Simulation summary

Formula, Symmetry, Case, Theory, Remark, Result
KSiH3, Pnma, compare: mixture, BEEF-vdW, relaxed again to a volume 12% larger than its try's, BEEF-vdW formation energy -0.144 eV atom⁻¹; standard deviation σ_BEEF of the formation energy E_f 0.093 eV atom⁻¹; ensemble error estimate for the energy with respect to the mixture of competing phases 21 meV/atom; ensemble fraction with E < E(competing-phase mixture) 23 %
1T-PdSe2, -, compare: structure, BEEF-vdW, -, BEEF-vdW formation energy -0.226 eV atom⁻¹; standard deviation σ_BEEF of the formation energy E_f 0.071 eV atom⁻¹; σ(ΔE) relative to the lower-energy polymorph reported in its trial 56 meV/atom; fraction of the ensemble placing it below the lower-energy structure in its trial report 33 %